DFT results

1. WMoSe₂S₂ in P3m1, T/K = 600: r2SCAN+rVV10 κ-weighted median phonon group velocity for transport along the least conductive direction 1.4 km/s, median relaxation time τ of the heat carriers in the most thermally resistive direction 61 ps
2. BaMgP₂O₇ in P2₁/c, T/K = 300: r2SCAN median phonon group velocity (heat-carrying modes) 2.7 km/s
3. Li2PdO2 in Immm, at 300 K: r2SCAN κ-weighted median phonon group velocity for transport along the least conductive direction 2.2 km/s, median relaxation time τ of the heat carriers in the most thermally resistive direction 17 ps
4. WOBr₄ in I4, T/K = 300: r2SCAN+rVV10 median speed of the phonons responsible for heat conduction along the easiest heat-flow direction 2.9 km/s, median lifetime of phonons carrying heat along the best-conducting direction 4.8 ps